Computed values

When Cu2SiTe3 (Cc) is calculated with r²SCAN+rVV10, the magnetic moment per formula unit is 0.00 μB. When orthorhombic WMnO4 (No. 65) is calculated with GGA-PBE (remark: another spin order may be lower), the magnetic moment per formula unit is 4.40 μB. When CaLaF5 (I41md) is calculated with r²SCAN, the magnetic moment per formula unit is 0.00 μB. When orthorhombic ScZr3Fe (No. 62) is calculated with r²SCAN, the magnetic moment per formula unit is 0.00 μB. When triclinic SrZn(OH)4·H2O (No. 2) is calculated with r²SCAN+rVV10, the magnetic moment per formula unit is 0.00 μB. When cubic Tl2SnF6 (No. 225) is calculated with r²SCAN, the magnetic moment per formula unit is 0.00 μB. When YNiZnSi2 (P4/nmm) is calculated with r²SCAN, the magnetic moment per formula unit is 0.00 μB. We ran r²SCAN+rVV10 on monoclinic VAg2As2 (No. 12) (remark: the magnetic order is undecided) and found that its magnetic moment per formula unit is 0.1 μB. We ran r²SCAN on rhombohedral PbNi2InO6 (No. 146) and found that its magnetic moment per formula unit is 3.0 μB. When tetragonal Ti4RhAg (No. 123) is calculated with r²SCAN, the magnetic moment per formula unit is 0.00 μB. When orthorhombic LiBeBN2 (No. 66) is calculated with r²SCANh, the magnetic moment per formula unit is 0.00 μB. We ran r²SCAN on Mn9Be5Si13 (I4mm) (remark: the magnetic order is undecided) and found that its magnetic moment per formula unit is 0.65 μB. We ran LDA (VWN) on tetragonal NpSbTe (No. 129) (remark: other calculations of this phase find no net moment) and found that its magnetic moment per formula unit is 3.75 μB. We ran r²SCAN+rVV10 on monoclinic Rb2I2ClF3 (No. 6) and found that its magnetic moment per formula unit is 0.00 μB. We ran r²SCAN on Li5Y5Al4Si2P4N20 (I-4) and found that its magnetic moment per formula unit is 0.00 μB. We ran r²SCAN+rVV10 on tetragonal CsGa3F8 (No. 129) and found that its magnetic moment per formula unit is 0.00 μB. We ran r²SCAN+U on CuZnFe4O8 (Cm) and found that its magnetic moment per formula unit is 11.00 μB. We ran r²SCAN on Ti2FeNi9 (P4/mmm) and found that its magnetic moment per formula unit is 5.41 μB. We ran r²SCAN+U on tetragonal LiMgFeF6 (No. 113) and found that its magnetic moment per formula unit is 0.00 μB. We ran LDA on MnCo2Al (Fm-3m) and found that its magnetic moment per formula unit is 4.01 μB. When Hf3GeO8 (P-43m) is calculated with r²SCAN, the magnetic moment per formula unit is 0.00 μB. When rhombohedral Mn2VTe3 (No. 160) is calculated with GGA-PBE, the magnetic moment per formula unit is 3.0 μB. We ran r²SCANh on RbBa7Ta16O48 (P-31m) and found that its magnetic moment per formula unit is 0.00 μB. We ran r²SCAN-L on orthorhombic SrNi3O4 (No. 65) (remark: another spin order may be lower) and found that its magnetic moment per formula unit is 2.0 μB.